First-principles data

r2SCAN+rVV10 predicts that As2La6SiTe3 (space group C2/m) has a stiffness coefficient c44 of 65.6 GPa, a stiffness coefficient c55 of 30.5 GPa, a stiffness coefficient c66 of 25.2 GPa, a stiffness coefficient c15 of 19.2 GPa, a stiffness coefficient c25 of -10.6 GPa and a stiffness coefficient c35 of -8.2 GPa.

r²SCAN predicts that Ba3O2P2Se6 (space group P-3m1) (biaxially strained by +0.75% in the (0001) plane) has a wavenumber of the lowest-lying optical phonon at the Brillouin zone centre (negative if imaginary) of -33.86 cm-1, a ⟨ε_∞⟩ of 4.557 and an orientationally averaged refractive index in the long-wavelength limit of 2.135.

r²SCAN gives F10NaSb3 (space group P6_3) a highest LO frequency of the IR-active modes of 600 cm-1.

r2SCAN+rVV10 predicts that a Ti4O5(001)/ZrRu(100) stack has a W_sep of 3.18 J m⁻², a d_min (film–substrate) of 2.12 angstrom and a work function of Ti4O5 minus that of ZrRu of -2.00 eV.

r²SCAN predicts that AuO4Sb (space group C2/c) has a number of electrons in occupied 5d states per Au atom of 8.8, a centroid of the occupied Au 5d PDOS (E_VBM = 0) of -3.35 eV, a number of electrons in occupied 5s states per Sb atom of 0.8, a centroid of the occupied Sb 5s PDOS (E_VBM = 0) of -8.14 eV, a number of electrons in occupied 5p states per Sb atom of 1.1 and a centroid of the occupied Sb 5p PDOS (E_VBM = 0) of -4.87 eV.

r2SCAN shifted to the HSE06 gap gives ILi2O6Tl (space group R3) a refractive index at 589 nm (E ⊥ c) of 2.16 and a refractive index n_c at 589 nm of 2.18.

r²SCAN gives Ir2Na3O6 (space group R-3) a total spin moment (SOC included) of 0.71 μB per formula unit.

r²SCAN predicts that Ge2IrLa2 (space group C2/m) has an Ir–Ge nearest-neighbor distance of 2.52 angstrom, a La–Ir nearest-neighbor distance of 2.99 angstrom and a La–Ge nearest-neighbor distance of 3.08 angstrom.

SOGGA11 predicts that Au substituting for Ni (site 2 of 3) in Ba6Ni5O15 (space group R32) (1 in 5) (remark: doubtful: it includes the strain energy of another functional's geometry) has an energy of substitution of 2.73 eV.

r²SCAN gives Li2S4SiZn (space group I-42m) an ε_s of 7.1.

r²SCAN predicts that Ca3Au2 (space group P4/mbm) has a bare Drude plasma energy of 3.67 eV, a smallest eigenvalue of the unscreened plasma frequency tensor of 3.44 eV, a lowest plasmon frequency of 3.81 eV, a spectral width of the transmission window above the plasmon of 0.00 eV, a −Re(ε)/Im(ε) at a wavelength of 633 nm of 1.1 and a solar absorptance of an opaque sample of 31 %.

r²SCAN gives Bi2Ni4Sb2Zr3 (space group I-42m) an ε_∞ of 19.0, a phonon contribution to the static permittivity of 3.98, a refractive index n of 4.36, an optical birefringence of 0.002, a normal-incidence reflectance below the band gap of 0.393 and an optical polarizability of 46.8 Å³ per formula unit.

r²SCAN predicts that ordered Mg0.75Zn0.25O (space group C2/m) (at a pressure of 4.5 GPa) has a volume of 9.1 Å³ per atom.

r2SCAN shifted to the HSE06 gap gives BaCuP (space group I4_1md) a static index of refraction (electronic only) of 3.34, an ε_∞ of 11.2, a n at 589 nm of 4.38, a long-wavelength birefringence of 0.237, a birefringence Δn at 589 nm of 1.145 and an E_onset (direct absorption, α = 1/μm) of 0.97 eV.

r²SCAN gives H5Na3Zn (space group I4/mcm) a ΔE(VB1–VB2) of 0.53 eV.

r2SCAN+rVV10 predicts that CdGeRb2Te4 (space group I-42m) has an enthalpy of formation of -0.73 eV atom⁻¹.